1. Sc3SiS2 in Immm, (001) surface, ending in ScS over ScSi: r²SCAN surface energy 1.13 J/m²
2. TbRe2 in P63/mmc: r²SCAN electrons per atom (filled shells, Tb 5d) 2.3, band centre from the Fermi level (filled shells, Tb 5d) -2.38 eV, electrons per atom (filled shells, Re 5d) 5.9, band centre from the Fermi level (filled shells, Re 5d) -2.74 eV
3. monoclinic Y2WO6: r²SCAN mean phonon frequency (Y) 189 cm-1, mean phonon frequency (W) 199 cm-1, mean phonon frequency (O) 453 cm-1
4. Cu2ZnGeTeS3 in Cm, substitutional W on the Cu site (W_{Cu}): the study of a defect (r2SCAN, along one configuration coordinate) width of the defect's emission band at half its height, at 300 K 0.19 eV, defect's Huang-Rhys factor 5.2